Within r²SCAN+rVV10, Ca2SnS4 in Pnma is found to have an E_above_hull of 22 meV per atom, an atomisation energy per atom of 4.51 eV/atom, a D_calc of 2.94 g cm⁻³ and a formation energy with SOC of -1.620 eV/atom. As measured, it has a density of 2.9256 g/cm³ (orthorhombic, calculated from X-ray cell).

CaAl2SiO4(OH)4 in I41/a was studied in DFT-r2SCAN, where its E_above_hull equals 4 meV per atom, its atomisation energy per atom equals 5.35 eV/atom and its D_calc equals 2.98 g cm⁻³. In the lab, CaAl2SiO4(OH)4 (I41/a) shows a density of 2.97 g/cm³ (chantalite, calculated from X-ray cell).

Within DFT-r2SCAN, CaSr₈Ba₆ in R3̄ is found to have an E_above_hull of 29 meV per atom, an atomisation energy per atom of 1.90 eV/atom and a D_calc of 2.86 g cm⁻³.

Within DFT-r2SCAN, Fe₂Se₃S in Pm is found to have an E_above_hull of 38 meV per atom, an atomisation energy per atom of 3.64 eV/atom and a D_calc of 6.70 g cm⁻³.

Within DFT-r2SCAN, CeMnON in Pmc21 is found to have an E_above_hull of 243 meV per atom, an atomisation energy per atom of 5.55 eV/atom and a D_calc of 6.43 g cm⁻³.

Within r²SCAN+U, SrNpP₂O₈ in Cmce is found to have an E_above_hull of 0.0 meV per atom and a D_calc of 5.44 g cm⁻³.

EuKP₃O₉ in P6̄c2 was studied in DFT-r2SCAN, where its E_above_hull equals 38 meV per atom, its atomisation energy per atom equals 5.36 eV/atom and its D_calc equals 3.19 g cm⁻³.

YbTl₂P₄O₁₂ in I4̄ was studied in DFT-r2SCAN, where its E_above_hull equals 31 meV per atom, its atomisation energy per atom equals 5.15 eV/atom, its D_calc equals 5.27 g cm⁻³ and its formation energy with SOC equals -2.297 eV/atom.

CuMg(SeO4)2 in P21/c was studied in DFT-r2SCAN, where its E_above_hull equals 0.0 meV per atom, its atomisation energy per atom equals 3.92 eV/atom and its D_calc equals 4.11 g cm⁻³.

Cu2NiTi3(PO4)6 in P1 was studied in r²SCAN+U, where its E_above_hull equals 43 meV per atom and its D_calc equals 3.46 g cm⁻³.

C₈H₂₄AlGe₂P in P1̄ was studied in r²SCAN+rVV10, where its E_above_hull equals 81 meV per atom, its atomisation energy per atom equals 3.87 eV/atom and its D_calc equals 1.50 g cm⁻³.

SnH₆C₂OSF₂ in P1̄ was studied in r²SCAN+rVV10, where its E_above_hull equals 150 meV per atom, its atomisation energy per atom equals 3.92 eV/atom, its D_calc equals 2.64 g cm⁻³ and its formation energy with SOC equals -0.795 eV/atom.

manganese chromate in P2₁/c was studied in r²SCAN+U, where its E_above_hull equals 88 meV per atom and its D_calc equals 3.77 g cm⁻³.

CsC₃ON₃ in P2₁/c was studied in DFT-r2SCAN, where its E_above_hull equals 528 meV per atom, its atomisation energy per atom equals 5.12 eV/atom and its D_calc equals 2.64 g cm⁻³.

Within r²SCAN+rVV10, K2RaBr6 in P-1 is found to have an E_above_hull of 48 meV per atom, an atomisation energy per atom of 3.07 eV/atom, a D_calc of 4.18 g cm⁻³ and a formation energy with SOC of -1.687 eV/atom.

Within r²SCAN+rVV10, C₅H₁₁CoNO₇S in P2₁ is found to have an E_above_hull of 138 meV per atom, an atomisation energy per atom of 4.46 eV/atom and a D_calc of 2.06 g cm⁻³.